Simulation summary

Crystal & Space group & Functional & Result \\
\hline
TlH3Cl6 & R3m & r2SCAN+rVV10 & density of states effective mass for electrons 7.2 m0; 300 K effective density of conduction-band states N_C 4.9e+20 cm^-3; hole effective mass m_p* 5.1 m0; valence band DOS mass 8.3 m0; N_v at 300 K 6e+20 cm^-3; energy separation between the two highest valence bands 0.00 eV \\
CsWH2F8 & P-1 & r2SCAN+U & density of states effective mass for electrons 10 m0; 300 K effective density of conduction-band states N_C 8e+20 cm^-3; energy distance to the next-lowest conduction band with the same spin orientation 0.17 eV; energy separation to the opposite-spin conduction band minimum 0.52 eV; hole effective mass m_p* 9.2 m0; valence band DOS mass 8.1 m0 \\
KTlSiSeS2 & C2/m & r2SCAN+rVV10 & density of states effective mass for electrons 1.8 m0; 300 K effective density of conduction-band states N_C 6.3e+19 cm^-3; gap to the next-higher conduction band 0.86 eV; hole effective mass m_p* 0.81 m0; valence band DOS mass 4.1 m0; N_v at 300 K 2.1e+20 cm^-3 \\
C10H6CdN12 & I41/amd & r2SCAN+rVV10 & density of states effective mass for electrons 5.8 m0; 300 K effective density of conduction-band states N_C 3.5e+20 cm^-3; gap to the next-higher conduction band 0.00 eV; hole effective mass m_p* 15 m0; valence band DOS mass 18 m0; N_v at 300 K 1.9e+21 cm^-3 \\
ordered KBr0.25Cl0.75 & Cmmm & r2SCAN+rVV10 & density of states effective mass for electrons 0.43 m0; 300 K effective density of conduction-band states N_C 7e+18 cm^-3; gap to the next-higher conduction band 1.06 eV; hole effective mass m_p* 3.7 m0; valence band DOS mass 5.1 m0; N_v at 300 K 2.9e+20 cm^-3 \\
CsYHgSe3 & Cmcm & r2SCAN+rVV10 & density of states effective mass for electrons 0.29 m0; 300 K effective density of conduction-band states N_C 4e+18 cm^-3; gap to the next-higher conduction band 0.73 eV; hole effective mass m_p* 0.69 m0; valence band DOS mass 1.1 m0; N_v at 300 K 2.7e+19 cm^-3 \\
C27H41NO8S & P1 & r2SCAN+rVV10 & density of states effective mass for electrons 7.6 m0; 300 K effective density of conduction-band states N_C 5.2e+20 cm^-3; gap to the next-higher conduction band 0.35 eV; valence band DOS mass 16 m0; N_v at 300 K 1.6e+21 cm^-3; energy separation between the two highest valence bands 0.18 eV \\
Si2TeSe3 & Cm & r2SCAN+rVV10 & density of states effective mass for electrons 0.66 m0; 300 K effective density of conduction-band states N_C 1.3e+19 cm^-3; gap to the next-higher conduction band 1.57 eV; hole effective mass m_p* 1.5 m0; valence band DOS mass 2.5 m0; N_v at 300 K 9.7e+19 cm^-3 \\
C5H9NOS & P2_1/c & r2SCAN+rVV10 & density of states effective mass for electrons 3.4 m0; 300 K effective density of conduction-band states N_C 1.6e+20 cm^-3; gap to the next-higher conduction band 0.00 eV; hole effective mass m_p* 6.2 m0; valence band DOS mass 8.9 m0; N_v at 300 K 6.7e+20 cm^-3 \\
HfP2O7 & Pa-3 & r2SCAN meta-GGA & density of states effective mass for electrons 2.2 m0; 300 K effective density of conduction-band states N_C 8.2e+19 cm^-3; gap to the next-higher conduction band 0.00 eV; hole effective mass m_p* 9.9 m0; valence band DOS mass 21 m0; N_v at 300 K 2.4e+21 cm^-3 \\
BiClF2 & Cmcm & r2SCAN+rVV10 & density of states effective mass for electrons 1.1 m0; 300 K effective density of conduction-band states N_C 2.8e+19 cm^-3; gap to the next-higher conduction band 0.13 eV; hole effective mass m_p* 1.5 m0; valence band DOS mass 5.5 m0; N_v at 300 K 3.2e+20 cm^-3 \\
BaBe2(AsO4)2 & P-3m1 & r2SCAN meta-GGA & density of states effective mass for electrons 0.54 m0; 300 K effective density of conduction-band states N_C 9.8e+18 cm^-3; gap to the next-higher conduction band 1.00 eV; hole effective mass m_p* 1.8 m0; valence band DOS mass 3.4 m0; N_v at 300 K 1.6e+20 cm^-3 \\